Calculated properties

V2CrPd9 (No. 123) by DFT (r2SCAN) → g(EF) 0.86 per eV per atom
Cs4BeSb2 (R-3m) by LAK → hole effective mass mh* harmonically averaged over directions 1.337 mₑ
Sc2AlN (No. 194), substitutional In impurity at the Al site (InAl), 1 in 8 by TASK → mean density of states in a window of roughly ±0.4 eV centred on EF 0.448 states/eV per atom
K2S3 (No. 36), holes by r²SCAN + SOC → peak τ-scaled power factor σS²/τ at room temperature 9.5 ×10¹⁰ W/(m K² s), peak τ-scaled power factor σS²/τ at 600 K 12 ×10¹⁰ W/(m K² s), peak τ-scaled power factor σS²/τ at 900 K 12 ×10¹⁰ W/(m K² s)
amorphous SiO2/largely crystalline HfO2 with an oxide layer of 50% Pa and 50% Ti, at 3.6×10¹⁴ cations/cm² by DFT (r2SCAN) (remark: a learned potential made the glass; this method failed its lab check) → shift in threshold voltage -0.113 V, added thickness 1.477 angstrom, formation energy per cation from the crystalline oxide 0.166 eV
hcp La by DFT (r2SCAN) → NN La–La separation 3.73 angstrom
ScCuSi2 (No. 63) by DFT (r2SCAN) → free-carrier plasma frequency 3.47 eV, Fermi velocity vF (rms) 5.68 ×10⁵ m/s, resistivity–mean free path product (ρλ) 24.5 ×10⁻¹⁶ Ω m², smallest principal plasma frequency 3.15 eV, Drude plasma energy (maximum over directions) 3.70 eV, ρλ product along the best axis 22.8 ×10⁻¹⁶ Ω m²
Y3TaO7 (C2221), Y vacancy, site 4a at -0.03 0 0, in the growth that favours it most by r²SCAN with HSE06 band edges → formation energy E_f of the defect with charge +2 for a Fermi level at the top of the valence band 3.82 eV, formation energy E_f of the defect with charge +1 for a Fermi level at the top of the valence band 4.65 eV, formation energy E_f of the defect with charge 0 for a Fermi level at the top of the valence band 5.41 eV, formation energy E_f of the defect with charge -2 for a Fermi level at the top of the valence band 7.62 eV, formation energy E_f of the defect with charge -3 for a Fermi level at the top of the valence band 9.00 eV